Simulation summary

At the DFT (r2SCAN) level, tetragonal Nb-Pt compound NbPt (P4/mmm, tetragonal) shows a first-neighbor distance r(Nb–Nb) of 2.80 Å and a first-neighbor distance r(Pt–Pt) of 2.80 Å.
According to DFT (r2SCAN), monoclinic LiSb₃O₈ (P2₁/c, monoclinic) has a d_NN(Sb–O) of 1.94 Å and a d_NN(Li–O) of 2.02 Å.
At the r2SCAN+U level, rhombohedral LiMn₃(HSeO₃)₆(SeO₃)₂ (R3̄, rhombohedral) shows a d_NN(H–O) of 1.00 Å, a d_NN(Se–O) of 1.67 Å, a d_NN(Mn–O) of 1.91 Å and a d_NN(Li–O) of 2.15 Å.
At the DFT (r2SCAN) level, orthorhombic SrPbGeO₄ (P2₁2₁2₁, orthorhombic) shows a d_NN(Ge–O) of 1.74 Å, a d_NN(Pb–O) of 2.25 Å and a d_NN(Sr–O) of 2.47 Å.
According to DFT (r2SCAN), monoclinic Mn-Ru compound MnRu₂ (Cm, monoclinic) has a d_NN(Mn–Ru) of 2.59 Å and a first-neighbor distance r(Ru–Ru) of 2.63 Å.
At the DFT (r2SCAN) level, tetragonal Y-Cu-Ga-Sn compound Y₂Cu₄Ga₃Sn (P4̄m2, tetragonal) shows a d_NN(Cu–Ga) of 2.35 Å, a d_NN(Cu–Sn) of 2.56 Å and a d_NN(Y–Ga) of 3.15 Å.
At the r2SCAN+rVV10 level, tetragonal lanthanum bismuth arsenide La₈Bi₅As (I4̄, tetragonal) shows a d_NN(La–As) of 3.06 Å and a d_NN(La–Bi) of 3.24 Å.
At the DFT (r2SCAN) level, triclinic Na₂(UO₂)₃(P₂O₇)₂ (P1̄, triclinic) shows a d_NN(P–O) of 1.50 Å, a d_NN(U–O) of 1.76 Å and a d_NN(Na–O) of 2.24 Å.
At the r2SCAN+rVV10 level, triclinic C₁₃H₁₅BrNO₅Re (P1̄, triclinic) shows a d_NN(H–O) of 1.01 Å, a d_NN(H–C) of 1.08 Å, a d_NN(C–O) of 1.16 Å, a d_NN(N–C) of 1.34 Å, a d_NN(Re–C) of 1.88 Å and a d_NN(Re–Br) of 2.65 Å.
According to DFT (r2SCAN), orthorhombic Sc-Zr-Fe compound ScZr₂Fe (Pnma, orthorhombic) has a d_NN(Sc–Fe) of 2.55 Å and a d_NN(Zr–Fe) of 2.55 Å.
At the DFT (r2SCAN) level, orthorhombic V-W-Ru compound V₆W₅Ru (Immm, orthorhombic) shows a d_NN(V–Ru) of 2.63 Å and a d_NN(V–W) of 2.64 Å.
According to r2SCAN+rVV10, orthorhombic rubidium potassium indium antimonide Rb₂KInSb₂ (Ibam, orthorhombic) has a d_NN(In–Sb) of 2.92 Å, a d_NN(K–Sb) of 3.45 Å and a d_NN(Rb–Sb) of 3.65 Å.
At the DFT (r2SCAN) level, Tutton salt K₂Cu(SeO₄)₂·6H₂O shows a d_NN(H–O) of 0.98 Å, a d_NN(Se–O) of 1.64 Å, a d_NN(Cu–O) of 1.93 Å and a d_NN(K–O) of 2.74 Å.
At the DFT (r2SCAN) level, tetragonal cerium platinum zinc silicide Ce₂Pt₃ZnSi₄ (P4̄m2, tetragonal) shows a d_NN(Pt–Si) of 2.43 Å, a d_NN(Zn–Si) of 2.51 Å and a d_NN(Ce–Si) of 3.22 Å.
At the r2SCAN+rVV10 level, monoclinic AgHI (C2/m, monoclinic) shows a first-neighbor distance r(H–H) of 0.74 Å and a d_NN(Ag–I) of 2.86 Å.
At the DFT (r2SCAN) level, tetragonal Ba-Au-Ga-Bi compound Ba₂Au₄Ga₃Bi (P4̄m2, tetragonal) shows a d_NN(Au–Ga) of 2.56 Å, a d_NN(Au–Bi) of 2.91 Å and a d_NN(Ba–Au) of 3.51 Å.